Simulation summary

When rhombohedral BaO$_8$Sr$_2$TiW (R3m) is calculated with PET-OMAD-S (machine-learned potential), the unit cell volume (hexagonal axes) is 605.8 Å³, the number of atoms in the cell is 39 and the volume per atom is 15.53 Å³.

When ZrNbSi2 (Pmc21) is calculated with DFT (r2SCAN), the unit cell volume is 131.5 Å³ and the number of formula units Z is 2.

We ran BLYP on Pt2Al3 (P-3m1) and found that its unit cell volume is 84.55 Å³ and its number of atoms in the cell is 5.

We ran DFT (PBEsol) on monoclinic intermetallic CrFeCo$_2$ (C2/m) and found that its unit cell volume is 163.1 Å³ and its number of formula units Z is 4.

We ran DFT (PBEsol) on hexagonal Co$_3$Ge$_2$SiTi$_3$ (P$\bar{6}$2m) and found that its unit cell volume is 117.0 Å³ and its number of formula units Z is 1.

We ran r2SCAN+D3(BJ) on orthorhombic aluminum gallium nitride (AlGaN$_2$) (Cmmm) and found that its unit cell volume is 180.5 Å³ and its number of atoms in the cell is 16.

When chalcopyrite MgSiN2 (I-42d) is calculated with DFT (PBE), the unit cell volume (Z = 4) is 172.7 Å³.

When tetragonal magnesium cadmium zinc sulfide (Mg$_2$CdZnS$_4$) (P4/mmm) is calculated with r2SCAN+rVV10, the unit cell volume (8 atoms) is 143.3 Å³ and the volume per atom is 17.91 Å³.

We ran MACE-MPA-0 (machine-learned potential) on monoclinic barium copper nickel fluoride (BaCuNiF$_6$) (C2) and found that its unit cell volume is 291.9 Å³ and its number of formula units Z is 2.

When orthorhombic S$_5$SeZn$_6$ (C222) is calculated with r2SCAN+D3(BJ)-ATM, the unit cell volume (Z = 2) is 476.2 Å³.

We ran DFT (PBE) on Ag2CuAl2 (C2/m) and found that its unit cell volume (Z = 2) is 156.5 Å³ and its volume per atom is 15.65 Å³.

When monoclinic intermetallic Y$_2$Fe$_2$Ga (P2/m) is calculated with HSEsol, the unit cell volume is 93.03 Å³, the number of atoms in the cell is 5 and the volume per atom is 18.61 Å³.

When Sr2RhO4 (I4/mmm) is calculated with DFT (r2SCAN), the unit cell volume is 191.2 Å³ and the number of atoms in the cell is 14.

When trigonal gallium aluminum nitride (GaAl$_2$N$_3$) (P3m1) is calculated with PET-OMAD-S+D3(BJ) (machine-learned potential), the unit cell volume (6 atoms) is 63.61 Å³.

When orthorhombic titanium tin oxide (Ti$_3$SnO$_8$) (C222) is calculated with PET-OMat-S (machine-learned potential), the unit cell volume is 298.5 Å³ and the number of atoms in the cell is 24.

When 4Hb-Se$_2$Ta is calculated with r2SCAN+D3(BJ), the unit cell volume (Z = 4) is 262.9 Å³.